At the r²SCAN level, Fe$_4$Zn (#69) shows a conventional cell volume (Z = 4) of 241.6 Å³. At the r²SCAN level, NbO(PO$_4$) (#12) shows a cell volume (Z = 4) of 372.7 Å³ and a volume per atom of 13.31 Å³. According to r²SCAN+rVV10, SrGd2ThAs4 (P2/c) has a unit-cell volume (Z = 2) of 433.9 Å³. At the revPBE level, BaV$_2$O$_5$(SeO$_3$) (#62) (remark: it relaxed far from the starting structure) shows a unit-cell volume (48 atoms) of 850.1 Å³. According to PBE+D3(BJ), YTaSe2Te2 (P-6m2) has a unit-cell volume of 157.2 Å³ and a number of atoms in the cell of 6. According to HSE06, La5Cu (P4/mmm) has a unit cell volume (Z = 1) of 204.4 Å³ and a volume per atom of 34.06 Å³. According to PBEsol, RuCoPbO$_6$ (#163) has a cell volume (18 atoms) of 215.2 Å³ and a volume per atom of 11.95 Å³. According to r²SCAN, NiCu$_2$Sn$_4$ (#166) has a volume of the unit cell (hexagonal axes, Z = 3) of 408.7 Å³. At the r²SCAN level, zincblende CdS (#216) shows a conventional cell volume (Z = 4) of 203.7 Å³. According to TM, ordered CdS$_{0.8}$Se$_{0.2}$ (#87) has a unit cell volume of 409.9 Å³ and a number of atoms in the cell of 20. According to LDA, Al$_3$NPAs (#156) has a cell volume (Z = 1) of 102.8 Å³. According to r²SCAN, Ti$_5$NbC$_6$ (#12) has a volume of the conventional unit cell of 247.9 Å³, a number of formula units Z of 2 and a volume per atom of 10.33 Å³. At the r²SCAN+rVV10 level, HfPt3Te8 (C2/m) (remark: doubtful: it relaxed to a cell whose proportions differ from the given one's by over 8%) shows a volume of the unit cell of 670.8 Å³ and a number of formula units Z of 2. At the r²SCAN+rVV10 level, Sn$_2$Sb$_2$Te$_5$ (#164) shows a volume of the conventional unit cell (9 atoms) of 291.1 Å³. According to PET-OMat-S (machine-learned potential), Na$_2$IrBr$_6$ (#225) has a volume of the conventional unit cell (Z = 4) of 1075 Å³. At the r²SCAN level, TiAlNb$_2$C$_4$ (#12) shows a unit cell volume (16 atoms) of 169.4 Å³ and a volume per atom of 10.59 Å³.